Computed values

Crystal; Symmetry; Theory; Formation energy from the elements [eV atom⁻¹]
KB6; Pm-3m; PBE; -0.03